According to HSE06, TaPt2Se3 (P21/m) has a computed VBM–CBM gap of 0.00 eV.

At the r2SCAN+rVV10 level, C16H12Ca3N2O16 (P-1) shows a number of 2p electrons per carbon atom in filled states of 2.4, a carbon 2p band centre (filled states only, valence band top at zero) of -5.06 eV, a number of 2p electrons per oxygen atom in filled states of 4.8, an oxygen 2p band centre (filled states only, valence band top at zero) of -2.79 eV, a number of 2p electrons per nitrogen atom in filled states of 3.6 and a nitrogen 2p band centre (filled states only, valence band top at zero) of -3.51 eV.

According to HSE06, Al on Si's site next to a vacancy of Si in 3C-SiC (F-43m) (remark: Al_Si–v_Si(+1) can rearrange into a lower defect; Al_Si–v_Si can rearrange into a lower defect) has a net spin moment at charge +1 of 0 μ_B.

According to r2SCAN, Ti₆CuSe₂ (P6̄2m, hexagonal) has an average QTAIM charge of Ti of 0.93 e, an average QTAIM charge of Cu of -2.07 e and an average QTAIM charge of Se of -1.75 e.

According to HSE06, Na₂LaAtO₆ (R3̄, rhombohedral) has a computed VBM–CBM gap of 2.77 eV.

According to r2SCAN, AgCNH₂S₂ (I4̄2d, tetragonal) has a powder d_eff of 9.54 pm/V, a largest nonlinear optical coefficient d with fundamental and second harmonic polarised in the same direction of 13.0 pm/V and a Miller's delta of 0.146 pm/V.

According to r2SCAN+rVV10, C₁₀H₈CdClN₃S (P1̄, triclinic) has a C24 of 5.5 GPa, a C25 of 2.3 GPa, a C26 of 2.7 GPa, a C34 of -0.3 GPa, a C35 of -0.1 GPa and a C36 of 0.4 GPa.

According to r2SCAN+rVV10, ordered Sn₀.₂Ge₀.₈Te (Immm, orthorhombic) has an interband contribution to ε2 at 0.5 eV of 29, an interband contribution to ε2 at 0.75 eV of 61, an interband contribution to ε2 at 1 eV of 73, an interband contribution to ε2 at 1.25 eV of 95, an interband contribution to ε2 at 1.5 eV of 139 and an interband contribution to ε2 at 2 eV of 37.

According to r2SCAN+rVV10, amorphous Ta–Zr–O (21.4 at.% Ta, 8.3 at.% Zr and 70.2 at.% O) (remark: a learned potential made the glass) has a density of 7.142 g/cc, a Young's modulus of 100.046 GPa, an average coordination number of the cations of 5.831, an average bond distance of 2.011 Å and a formation energy of -3.182 eV atom⁻¹.

According to N12, AgCdIrH₆ (F4̄3m, cubic) (in the unit cell of NaCdIrH₆) has a lowest zone-centre optic mode frequency (negative when imaginary) of -308.0 cm-1.

At the HSE06 level, ordered HgSe₀.₅Te₀.₅ (R3m, rhombohedral) ((112̄0) biaxial strain, ε = +3%) shows a computed VBM–CBM gap of 0.00 eV.

According to vdW-DF3-opt2, D022 TaAl3 (I4/mmm) (-1.5% biaxial strain in the (100) plane) (remark: without LO-TO splitting) has an ω_max(Γ) of 362 cm-1.

At the r2SCAN+rVV10 level, KTaS₄ (C2/c, monoclinic) shows a compression modulus of 19 GPa.

At the r2SCAN with HSE06 band edges level, Si incorporated on the N sublattice in Li₈N₂Se (I4₁md, tetragonal) (remark: further charges may be stable) shows a FWHM at 300 K of the luminescence from hole capture by a centre of charge -1 of 0.52 eV.

According to r2SCAN, Ba₂CuWO₆ (I4/mmm, tetragonal) (T = 300 K) has an a-axis lattice thermal conductivity of a single 100 nm grain of 4.6 W m-1 K-1, a lattice thermal conductivity along the b axis within a single 100 nm grain of 4.6 W m-1 K-1 and an intragranular κ_lat along the c axis (grain size 100 nm) of 2.6 W m-1 K-1.

At the r2SCAN+rVV10 level, Bi₂Ge₂S₅ (P3̄m1, trigonal) shows an average QTAIM charge of Bi of 1.29 e, an average QTAIM charge of Ge of 0.90 e and an average QTAIM charge of S of -0.88 e.